{"compound": "hexagonal GaMo₄GeC₂", "space_group": "No. 187", "method": "r²SCAN", "C11 [GPa]": 318, "C12 [GPa]": 131, "C13 [GPa]": 179, "C33 [GPa]": 327, "C44 [GPa]": 127}
{"compound": "infinite-layer CuCaO₂", "system": "under biaxial strain of +3% in the (100) plane", "method": "PBEsol+DMFT", "maximum dynamically screened moment of a d shell in the paramagnetic state [μB]": 0.237, "largest equal-time local magnetic moment of any d shell [μB]": 0.792, "quasiparticle mass enhancement": 2.078}
{"compound": "monoclinic Co₃ZrSi₂", "space_group": "No. 12", "method": "r²SCAN", "net magnetization [μB/atom]": 0.00}
{"compound": "monoclinic AlMg₂La₈", "space_group": "No. 12", "method": "r²SCAN", "formation energy [eV atom⁻¹]": -0.10}
{"compound": "GeSeTe", "space_group": "Immm", "method": "SOGGA", "remark": "doubtful: it includes the strain energy of another functional's geometry", "formation energy [eV atom⁻¹]": -0.05}
{"compound": "triclinic Dy₂CuS₂O₁₄Te₂", "space_group": "No. 2", "method": "r²SCAN", "Pugh's ratio B/G": 1.64, "P-wave velocity V_P [km s⁻¹]": 4.44, "transverse wave speed c_T [km s⁻¹]": 2.57, "mean sound velocity v_m [km s⁻¹]": 2.86, "Debye temp. [K]": 359, "minimum lattice contribution to the thermal conductivity [W/m-K]": 0.95}
{"compound": "trigonal Cd₃Te₂S", "space_group": "No. 156", "system": "(101̄0) facet", "method": "r²SCAN+rVV10", "E_surf [J/m^2]": 0.48}
{"compound": "La3Co2Ga3", "space_group": "Cmcm", "method": "r²SCAN", "elastic shear modulus [GPa]": 27, "modulus of elasticity [GPa]": 69}
{"compound": "rhodium(111)/calcium fluoride (111) (fluorite type)", "method": "r²SCAN+rVV10", "interfacial separation [angstrom]": 2.51}
{"compound": "Cr3NbS8", "space_group": "R-3m", "method": "PBEsol+DMFT at 600 K with a fixed double counting", "magnetic-ion PDOS normalized to the total DOS at the poorer DMFT gap edge (0 when the gap is absent or determined by a wide band) [%]": 0.00}
{"compound": "LaRhPF", "space_group": "P4/nmm", "method": "r²SCAN", "ε″ (interband, 0.5 eV)": 31, "ε″ (interband, 0.75 eV)": 21, "ε″ (interband, 1 eV)": 15, "ε″ (interband, 1.25 eV)": 8.1, "ε″ (interband, 1.5 eV)": 8.9, "ε″ (interband, 2 eV)": 12}
{"compound": "pseudowollastonite-type SrSiO₃", "system": "under biaxial strain of +1.2% in the (001) plane", "method": "r²SCAN", "theoretical band gap [eV]": 5.26}